1. triclinic C₁₈H₁₆BrFO₂ in No. 1: r²SCAN+rVV10 electron mass (at 2° from the normal to the ac plane) 3.0 m_e, electron mass (at 2° from a) 12 m_e
2. 6H-Ba₃YRu₂O₉: r²SCAN electron mass (in the ab plane) 6.6 m_e
3. trigonal KCdZn₂(BO₃)₂F in No. 163: r²SCAN electron mass (in the ab plane) 0.44 m_e, electron mass (along c) 0.56 m_e
4. VClF in C2/m: r²SCAN+U+rVV10 electron mass (along b) 1.6 m_e, electron mass (at 19° from a) 3.9 m_e, electron mass (at 19° from the normal to the ab plane) 11 m_e
5. monoclinic Rb₂TiI₄Cl₂ in No. 12: r²SCAN+rVV10 electron mass (along b) 0.95 m_e, electron mass (at 12° from [10−1]) 22 m_e
6. Au(AsF6)F in Imma: r²SCAN electron mass (along a) 1.5 m_e, electron mass (along b) 11 m_e, electron mass (along c) 33 m_e
7. triclinic C₂₆H₄₀FeN₂O₂ in No. 2: r²SCAN+rVV10 electron mass (at 13° from c) 8.8 m_e, electron mass (at 9° from a) 21 m_e
8. AgPuF5 in C2/c: r²SCAN electron mass (at 9° from [10−1]) 14 m_e, electron mass (along b) 30 m_e, electron mass (at 6° from [101]) 40 m_e
9. monoclinic potassium dihydrogen phosphate (KH₂PO₄) in No. 14: r²SCAN electron mass (along b) 0.52 m_e, electron mass (across that direction) 0.54 m_e
10. triclinic C₆H₂₆As₂Mn₃N₈S₆ in No. 2: r²SCAN+rVV10 electron mass (at 22° from the normal to the bc plane) 1.1 m_e, electron mass (at 14° from b) 2.4 m_e, electron mass (at 2° from the normal to the ab plane) 5.5 m_e
11. orthorhombic Gd₃BiO₄Br₄ in No. 38: r²SCAN+rVV10 electron mass (along a) 3.7 m_e
12. monoclinic CsTlCrO₄ in No. 11: r²SCAN electron mass (along b) 3.0 m_e, electron mass (at 2° from a) 5.8 m_e, electron mass (at 2° from the normal to the ab plane) 36 m_e
13. H2Te2O3F4 in Fdd2: r²SCAN+rVV10 electron mass (along a) 1.2 m_e, electron mass (along c) 4.1 m_e, electron mass (along b) 8.8 m_e
14. triclinic C₁₀H₄Cl₂N₂S in No. 2: r²SCAN+rVV10 electron mass (at 21° from the normal to the ac plane) 1.2 m_e, electron mass (along a) 7.7 m_e
15. monoclinic Lu(TeO₃)F in No. 11: r²SCAN electron mass (along b) 1.0 m_e, electron mass (at 24° from [101]) 1.2 m_e, electron mass (along [10−1]) 4.6 m_e
16. orthorhombic CsNaPtSb₂ in No. 63: r²SCAN+rVV10 electron mass (along a) 0.33 m_e, electron mass (along b) 0.98 m_e, electron mass (along c) 1.4 m_e
17. trigonal Rb₃P₂Cl₉ in No. 164: r²SCAN+rVV10 electron mass (in the ab plane) 0.57 m_e, electron mass (along c) 0.49 m_e
18. monoclinic YAg₂SbSe₄ in No. 10: r²SCAN electron mass (along b) 0.15 m_e, electron mass (along c) 0.26 m_e, electron mass (normal to the bc plane) 0.41 m_e
19. ordered Hf₀.₅Zr₀.₅O₂ in No. 14: r²SCAN electron mass (at 17° from the normal to the ab plane) 0.87 m_e, electron mass (at 17° from a) 1.1 m_e, electron mass (along b) 1.2 m_e
20. monoclinic C₅H₃BrN₂S in No. 14: r²SCAN+rVV10 electron mass (along b) 2.4 m_e, electron mass (at 10° from a) 4.0 m_e, electron mass (at 10° from the normal to the ab plane) 6.5 m_e
21. triclinic C₄H₁₄CaN₂O₇ in No. 2: r²SCAN+rVV10 electron mass (at 7° from a) 1.6 m_e, electron mass (at 17° from the normal to the ac plane) 11 m_e, electron mass (at 8° from the normal to the ab plane) 20 m_e
22. BaSmFe2O5 in P4/mmm: r²SCAN+U electron mass (in the ab plane) 8.8 m_e, electron mass (along c) 6.1 m_e
23. SrMg30CoO32 in P4/mmm: r²SCAN+U electron mass (along c) 8.9 m_e
24. tetragonal NpTa₄O₁₂ in No. 139: r²SCAN electron mass (in the ab plane) 23 m_e, electron mass (along c) 12 m_e
25. monoclinic lithium triniobate (LiNb₃O₈) in No. 8: r²SCAN electron mass (along b) 2.6 m_e, electron mass (along a) 6.2 m_e
26. monoclinic FeV₃O₈ in No. 5: r²SCAN+U electron mass (along c) 1.4 m_e, electron mass (along b) 2.9 m_e, electron mass (along a) 3.1 m_e
27. triclinic C₉H₁₂BrN₃O₄S in No. 2: r²SCAN+rVV10 electron mass (along [110]) 6.4 m_e
28. Be2MnBr6 in Ibam: r²SCAN+U+rVV10 electron mass (along b) 15 m_e, electron mass (along c) 18 m_e, electron mass (along a) 23 m_e
29. K(IF5)2(HF2) in I4/mcm: r²SCAN electron mass (in the ab plane) 2.0 m_e, electron mass (along c) 1.8 m_e
30. SrPb2MnCl8 in P2/m: r²SCAN+U+rVV10 electron mass (along b) 0.53 m_e, electron mass (at 10° from c) 0.95 m_e, electron mass (at 10° from the normal to the bc plane) 3.6 m_e
31. monoclinic CsLi₂ICl₂ in No. 11: r²SCAN+rVV10 electron mass (along b) 0.39 m_e, electron mass (at 9° from [10−1]) 0.41 m_e, electron mass (at 14° from [101]) 0.45 m_e
32. InAtBr2 in C2/m: r²SCAN+rVV10 electron mass (at 3° from [101]) 0.22 m_e, electron mass (at 3° from [10−1]) 0.40 m_e, electron mass (along b) 0.46 m_e